Compound & Method & Remark & Cahill–Pohl κ$_{min}$ at room temperature [W/(m K)] & Cahill–Pohl κ$_{min}$ in the high-temperature limit [W/(m K)] & Longitudinal elastic wave speed [km s⁻¹] & v$_T$ [km s⁻¹] \\
\hline
amorphous Ge$_7$Sb$_{23}$Se$_{20}$S$_{50}$ (at.%) & r²SCAN+rVV10 & a learned potential made the glass; its conductivities tend to be high & 0.30 & 0.31 & 2.43 & 1.33 \\
amorphous Hf67Sc28Al5 oxynitride with 50% N & r²SCAN+rVV10 & a learned potential made the glass & 0.94 & 1.1 & 5.19 & 2.64 \\
amorphous As$_5$Te$_{32}$Se$_{63}$ (at.%) & r²SCAN+rVV10 & a learned potential made the glass; its conductivities tend to be high & 0.23 & 0.23 & 2.08 & 1.07 \\
amorphous Ge22Se53Te25 & r²SCAN+rVV10 & a learned potential made the glass; its conductivities tend to be high & 0.24 & 0.24 & 2.12 & 1.16 \\
amorphous (Ta$_2$O$_5$)$_{0.611}$(Bi$_2$O$_3$)$_{0.13}$(La$_2$O$_3$)$_{0.111}$(ZrO$_2$)$_{0.148}$ & r²SCAN+rVV10 & a learned potential made the glass & 0.72 & 0.77 & 3.93 & 2.09 \\
amorphous B$_{74}$H$_{18}$N$_8$ (density 2.446 g/cm³) & r²SCAN+rVV10 & a learned potential made the glass; the glass is under strong stress & 2.0 & 4.6 & 12.8 & 7.61 \\
amorphous Ga$_{17}$Sb$_{15}$Te$_{62}$Se$_6$ (at.%) & r²SCAN+rVV10 & a learned potential made the glass; its conductivities tend to be high & 0.25 & 0.26 & 2.32 & 1.26 \\
amorphous Si42N35H23 at 2.465 g/cm³ & r²SCAN+rVV10 & a learned potential made the glass & 1.5 & 2.0 & 8.41 & 4.85 \\